Nb4Co5NiAl2 (Amm2) by MACE-MPA-0 (machine-learned potential) => unit-cell volume (Z = 2) 318.0 Å³